First-principles data

| Formula | Symmetry | System | Method | Remark | Result |
|---|---|---|---|---|---|
| tetragonal Mo2Ru5SiB2 | P4/mbm | - | r2SCAN meta-GGA | - | V_zz at the B nucleus -0.14 ×10²¹ V/m²; (V_xx − V_yy)/V_zz at the B site 0.02; magnitude of the B quadrupole coupling constant 0.141 MHz; highest NQR transition frequency for B 0.071 MHz |
| monoclinic Ti9O2N8 | C2/m | - | r2SCAN meta-GGA | - | bulk elastic modulus 242 GPa |
| tetragonal Co4Rh | I4/m | under 16 GPa | r2SCAN meta-GGA | - | magnetic moment per atom 1.66 μB/atom |
| monoclinic Ge2AsS2 | C2/m | electron carriers | HSE06 + spin-orbit coupling | - | S at carrier concentration 1e+18 cm⁻³ and T = 900 K 14 μV/K; S at carrier concentration 1e+19 cm⁻³ and T = 900 K 14 μV/K; S at carrier concentration 1e+20 cm⁻³ and T = 900 K 15 μV/K; S at carrier concentration 1e+21 cm⁻³ and T = 900 K 22 μV/K |
| hexagonal Nb4Co3 | P6/mmm | - | PET-OMat-S (machine-learned potential) | - | Voigt–Reuss–Hill shear modulus 86.39 GPa; Hill-averaged Young's modulus 224.7 GPa; C11 327.2 GPa; C12 113.8 GPa; C13 109.3 GPa; C33 369.3 GPa |
| FeIn3Ti2O10 | P21 | (100) surface, ending in O over O and 2 O | r2SCAN+U | - | γ_surf 1.14 J/m^2 |
| tetragonal Nb5TcGe4 | P4/m | - | r2SCAN meta-GGA | - | mass per unit volume 8.67 g/cc; E_compound − E_competing phases 91 meV per atom; cohesive energy per atom 5.80 eV per atom; total DOS at the Fermi energy 0.55 per eV per atom |
| monoclinic Ba2Mg2P3 | C2/m | - | r2SCAN + spin-orbit coupling | The undoped crystal's own electrons and holes change the coefficient by 10 μV/K or more up to 10¹⁸ per cm³ at 600 K and up to 10¹⁹ at 900 K, and the second set's often at heavier doping and lower temperature too. Those values, of which some even have their sign reversed, hang on the gap, and on giving electrons and holes the same relaxation time. r2SCAN usually makes a gap too narrow. HSE06 gives these bands a gap of 0.94 eV | lowest principal conductivity over scattering time at 300 K without doping 7.9e-06 ×10¹⁸ per Ω m s; lowest principal conductivity over scattering time at 600 K without doping 0.0050 ×10¹⁸ per Ω m s; lowest principal conductivity over scattering time at 900 K without doping 0.046 ×10¹⁸ per Ω m s |